DFT results

| Formula | Functional | Result |
|---|---|---|
| GaAs/Al₀.₂₅Ga₀.₇₅As₀.₃₁₂₅P₀.₆₈₇₅ heterojunction, pseudomorphic on GaAs(001) | HSE06 + spin-orbit coupling | electron barrier from the first layer into the second 0.120 eV; hole barrier from the first layer into the second 0.330 eV; calculated first layer's gap 1.30 eV; calculated second layer's gap 1.75 eV |
| Cd₀.₃₁₂₅Mg₀.₆₈₇₅S₀.₉₃₇₅Se₀.₀₆₂₅/ZnSSe (75% Se) heterojunction, pseudomorphic on GaAs(110) | HSE06 + spin-orbit coupling | electron barrier from the first layer into the second -0.107 eV; hole barrier from the first layer into the second -0.966 eV; calculated first layer's gap 3.441 eV; calculated second layer's gap 2.367 eV |
| β-Al₀.₅In₀.₂₅Ga₁.₂₅O₃/β-Al₀.₂₅In₀.₂₅Ga₁.₅O₃ heterojunction, pseudomorphic on β-Ga₂O₃(2̄01) | a dielectric-dependent hybrid + spin-orbit coupling | electron barrier from the first layer into the second -0.161 eV; calculated first layer's gap 5.183 eV; calculated second layer's gap 5.051 eV |